Computed values

ZrTiMoO₆ in Pc was studied in r2SCAN+U and HSE06 (remark: signs depend on the cell's orientation), where its d11 coefficient equals -1.0 pC/N, its d12 coefficient equals -1.4 pC/N, its d13 coefficient equals -0.5 pC/N, its d15 coefficient equals -0.3 pC/N, its d24 coefficient equals 0.2 pC/N and its d26 coefficient equals -5.0 pC/N.
hexagonal ZnIn₂S₄ in P-3m1 (temp. 300 K) was studied in r2SCAN+rVV10, where its v_median of heat carriers along the axis of largest κ equals 1.9 km/s and its median phonon scattering time for heat-carrying modes in the direction of best heat conduction equals 12 ps.
BaSrGe₂ in Pmc2₁ was studied in r²SCAN, where its V_zz(Ba) equals 7.31 ×10²¹ V/m², its (V_xx − V_yy)/V_zz at the Ba site equals 0.84, its magnitude of e²qQ/h at the Ba site equals 41.7 MHz, its Ba NQR frequency ν_NQR (highest line) equals 23.2 MHz, its V_zz(Sr) equals 5.68 ×10²¹ V/m² and its (V_xx − V_yy)/V_zz at the Sr site equals 0.11.
Mg₂TiPd₉ in P4/mmm was studied in r²SCAN, where its interband contribution to ε_2 at 0.5 eV equals 63, its interband contribution to ε_2 at 0.75 eV equals 38, its interband contribution to ε_2 at 1 eV equals 24, its interband contribution to ε_2 at 1.25 eV equals 24, its interband contribution to ε_2 at 1.5 eV equals 35 and its interband contribution to ε_2 at 2 eV equals 31.